First-principles data

| compound | space group | method | result |
|---|---|---|---|
| ordered Sn₀.₅Ge₀.₅ | P3̄m1 | GFN1-xTB (tight binding) | conventional cell volume 114.2 Å³; number of atoms in the cell 4; volume per atom 28.55 Å³ |
| Sc2InP | C2/m | r²SCAN+D3(BJ) | conventional cell volume 172.2 Å³; number of formula units Z 2 |
| ordered ScAl₀.₅Ga₀.₅ | Amm2 | LDA | conventional cell volume 148.8 Å³; number of atoms in the cell 8 |
| nickel(II) oxide (NiO) | R3m | PBEsol | conventional cell volume (hexagonal axes) 191.5 Å³; number of formula units Z 9 |
| PbSn(CN2)2 | Pmc21 | r²SCAN+rVV10 | conventional cell volume 242.7 Å³; number of atoms in the cell 16 |
| Zn3CdAs4P4 | P1 | HSE06 | conventional cell volume 252.7 Å³; number of formula units Z 1; volume per atom 21.06 Å³ |
| Li₃InCo₂O₆ | C2/m | PBE+U | conventional cell volume 223.3 Å³; number of atoms in the cell 24 |
| Cr₃GaC₂ | P6₃/mmc | PET-OMat-S (machine-learned potential) | conventional cell volume 124.2 Å³; number of formula units Z 2; volume per atom 10.35 Å³ |
| Li₄Ga₄SSe₇ | P3m1 | r²SCAN+D3(BJ) | conventional cell volume 320.6 Å³; number of formula units Z 1 |
| Sc₂Ti₂O₇ | C2/m | PET-MAD-S 1.6 (machine-learned potential) | conventional cell volume 288.4 Å³; number of atoms in the cell 22 |
| C₁₅H₁₉NO₅ | P1̄ | r²SCAN+rVV10 | conventional cell volume 680.8 Å³; number of atoms in the cell 80 |
| SbBN2 | R3m | PET-OMat-S (machine-learned potential) | conventional cell volume (hexagonal axes) 129.4 Å³; number of atoms in the cell 12 |